Q: What does G0W0 with the Bethe-Salpeter equation (from r²SCAN) give for Tl2TeCl6 (space group R-3) (remark: estimated for the indirect exciton, with the direct one at 3.80 eV)?
A: The calculated optical gap by G0W0 and the Bethe-Salpeter equation is 3.60 eV.

Task: estimate the r²SCAN+rVV10 result for trigonal Li2MgBi2 intermetallic (space group P-3m1).
Answer: density 6.35 g/cm³, energy above competing phases 193 meV/atom, cohesive energy 2.32 eV/atom and states at Fermi level 0.45 per eV per atom

Q: What does DFT-HSE06 give for hexagonal NaNbO2 (sodium niobium oxide) (space group P63/mmc)?
A: The calculated least direct gap is 2.45 eV, the density is 5.68 g/cm³ and the energy above competing phases is -95 meV/atom.

Task: estimate the DFT-PBEsol result for tetragonal LiInO2.
Answer: elastic constant C33 89.34 GPa, elastic constant C44 70.48 GPa, Poisson's ratio (Hill average) 0.265, longitudinal speed of sound in a polycrystal 5.499 km/s, transverse speed of sound in a polycrystal 3.107 km/s and elastic Debye temperature 464.0 K

Task: estimate the DFT-PBE result for tetragonal NaMnAs (sodium manganese arsenide) (space group P4/nmm).
Answer: calculated least direct gap 0.55 eV

Task: estimate the DFT-r2SCAN result for tetragonal BaNb2O5 (barium niobium oxide) (space group I-4m2).
Answer: energy of formation -2.98 eV per atom

Task: estimate the DFT-r2SCAN result for K2UO4 (space group I4/mmm).
Answer: electronic permittivity by r2SCAN 3.56

Task: estimate the DFT-r2SCAN result for L21 MgNi2Sb.
Answer: density 7.67 g/cm³, energy above competing phases 127 meV/atom, cohesive energy 3.59 eV/atom and states at Fermi level 0.39 per eV per atom

Task: estimate the LAK result for orthorhombic MgSc2PbO6 (magnesium scandium lead oxide) (space group Imm2).
Answer: hole mass (harmonic mean over directions) 1.264 m_e

Q: What does DFT-PBE give for hexagonal Zr5VSb3 (zirconium vanadium antimonide) (space group P63/mcm)?
A: The net moment is 0.00 μB per atom.

Task: estimate the DFT-PBEsol result for orthorhombic TiW2B4 (titanium tungsten boride) (space group Immm).
Answer: energy of formation -0.72 eV per atom

Q: What does DFT-r2SCAN give for hexagonal K3ScSi2O7 (space group P63/mmc)?
A: The calculated least direct gap is 4.20 eV.

Q: What does DFT-r2SCAN give for tetragonal ErRu2P2 (erbium ruthenium phosphide) (space group I4/mmm) (remark: 4f moments left out)?
A: The net moment is 0.00 μB per atom.

Q: What does DFT-PBE give for Ga5AlSb6 (space group P3m1) (at 4.5 GPa)?
A: The calculated smallest direct gap is 0.374 eV.

Task: estimate the DFT-r2SCAN result for orthorhombic PbCl2.
Answer: electronic permittivity by r2SCAN 4.72
As measured, PbCl2 (Pnma) has an electronic permittivity of 4.5 (square of refractive index).

Task: estimate the DFT-r2SCAN result for monoclinic Mg2C3 (magnesium carbide) (space group C2/m).
Answer: volume 10.8 Å³ per atom